Within DFT-r2SCAN, Ca₇Y (Fm3̄m, #225) is found to have a Vzz at the Y nucleus of -1.11 ×10²¹ V/m² and a η of the EFG at Y of 0.00.
Within DFT-r2SCAN, Rb₂GdGaSi₄O₁₂ (C2/c, #15) is found to have a Vzz at the Gd nucleus of 23.2 ×10²¹ V/m², a η of the EFG at Gd of 0.41, a Gd quadrupolar coupling magnitude of 713 MHz, a Gd NQR frequency ν_NQR (highest line) of 366 MHz, a Vzz at the Ga nucleus of 2.77 ×10²¹ V/m² and a η of the EFG at Ga of 0.48.
Within DFT-r2SCAN, CsPtAtO₆ (P312, #149) is found to have a Vzz at the O nucleus of -14.8 ×10²¹ V/m², a η of the EFG at O of 0.61, an O quadrupolar coupling magnitude of 9.17 MHz and an O NQR frequency ν_NQR (highest line) of 2.59 MHz.
Within r²SCAN+rVV10, FrV₅Te₈ (C2/m, #12) is found to have a Vzz at the Fr nucleus of 18.8 ×10²¹ V/m² and a η of the EFG at Fr of 0.37.